compound & space group & system & functional & remark & cleavage energy [J/m²] \\
\hline
1T-PtSe$_{2}$ & - & ultrathin sheet, 5-layer slab & PBE+D3(BJ) & - & 0.74 \\
Bi1 S3 Sb1 & P2$_{1}$/m, No. 11 & ultrathin sheet, 2-layer slab & SevenNet-0+D3(BJ) (machine-learned potential) & - & 0.38 \\
Hg6 O7 Si2 & C2/m, No. 12 & ultrathin sheet, 1 monolayer & PBE+D3(BJ) & - & 1.22 \\
ordered GaTe$_{0.5}$Se$_{0.5}$ & P3m1, No. 156 & ultrathin sheet, 2-layer slab & MACE-MPA-0+D3(BJ) (machine-learned potential) & - & 0.37 \\
alpha-AgF$_{2}$ & - & ultrathin sheet, 4-layer slab & rev-vdW-DF2 & - & 0.55 \\
ordered Hf$_{0.5}$Zr$_{0.5}$S$_{2}$ & C2/m, No. 12 & ultrathin sheet, 3-layer slab & PBE+D3(BJ) & - & 0.42 \\
Ga1 Sb1 Se2 Te1 & R3m, No. 160 & ultrathin sheet, 2-layer slab & PBE+D3(BJ) & - & 0.49 \\
Cd1 Cl6 Ge1 & R3, No. 146 & ultrathin sheet, 1 monolayer & PBE+D3(BJ) & - & 0.17 \\
InGaSe2 & Cm & sheet, 2 layers & PBE+D3(BJ) & - & 0.31 \\
ordered W$_{0.5}$Mo$_{0.5}$Te$_{2}$ & Pmma, No. 51 & ultrathin sheet, 1 monolayer & vdW-DF & - & 0.28 \\
alpha-GeSe & Pnma & sheet, 4 layers & DFT (LDA) & doubtful & 0.37 \\
S5 Se1 Sn3 & Cm, No. 8 & ultrathin sheet, 2-layer slab & PET-OMat-S+D3(BJ) (machine-learned potential) & - & 0.33 \\
hexagonal graphite (C) & - & ultrathin sheet, 2-layer slab & DFT (LDA) & doubtful: differences from other cells or methods may come from unequal k-meshes, smearings or other settings & 0.17 \\
ordered W$_{0.5}$Mo$_{0.5}$S$_{2}$ & Cm, No. 8 & ultrathin sheet, 1 monolayer & DFT (LDA) & - & 0.33 \\
Al2 Cl4 Cr1 Mn1 O4 & Fmm2, No. 42 & ultrathin sheet, 1 monolayer & rVV10 & - & 0.29 \\
HfPtSe2Te2 & Pm & sheet, 1 layer & PBE+D3(BJ) & - & 0.53 \\
4H-NbSe2 & P-6m2 & sheet, 1 layer & PBE+D3(BJ) & - & 0.61 \\
Mo1 Re1 S2 Se2 & Cm, No. 8 & ultrathin sheet, 2-layer slab & PBE+D3(BJ) & - & 0.63 \\
C12 Li1 & P6/mmm, No. 191 & ultrathin sheet, 2-layer slab & PBE+D3(BJ) & - & 0.34 \\
Bi1 Sb1 Se2 Te1 & R3m, No. 160 & ultrathin sheet, 1 monolayer & r²SCAN+D3(BJ) & - & 0.34 \\
ordered MoS$_{1.5}$Se$_{0.5}$ & P2$_{1}$/m, No. 11 & ultrathin sheet, 2-layer slab & PET-MAD-S 1.6+D3(BJ) (machine-learned potential) & - & 0.44 \\
Bi2 Sb4 Te9 & Cm, No. 8 & ultrathin sheet, 1 monolayer & PBE+D3(BJ) & - & 0.45 \\
ReWS4 & Pm & sheet, 2 layers & PBE+D3(BJ) & - & 0.60 \\
Ge1 S2 Se2 Sn1 & Pm, No. 6 & ultrathin sheet, 1 monolayer & PET-MAD-S 1.6+D3(BJ) (machine-learned potential) & - & 0.34 \\
α-PbO & P4/nmm, No. 129 & ultrathin sheet, 1 monolayer & rev-vdW-DF2 & - & 0.28 \\
Hf1 S2 Se2 Ti1 & P2/m, No. 10 & ultrathin sheet, 2-layer slab & PBE+D3(BJ) & - & 0.49 \\
MgZnCl4 & C2/m & sheet, 1 layer & PET-OMat-S+D3(BJ) (machine-learned potential) & - & 0.20 \\
ordered W$_{0.5}$Mo$_{0.5}$O$_{3}$ & Pmc2$_{1}$, No. 26 & ultrathin sheet, 1 monolayer & rVV10 & - & 0.45 \\
As2 Se3 & R-3m, No. 166 & ultrathin sheet, 2-layer slab & DFT (LDA) & - & 0.27 \\
Bi2 Te3 & R-3m, No. 166 & ultrathin sheet, 1 monolayer & DFT (LDA) & - & 0.39 \\
Pt3 Se8 V1 & P-3m1, No. 164 & ultrathin sheet, 2-layer slab & PBE+D3(BJ) & - & 0.71 \\
4H-SnSe$_{2}$ & P6$_{3}$mc, No. 186 & ultrathin sheet, 1 monolayer & RPBE+D3 & - & 0.27 \\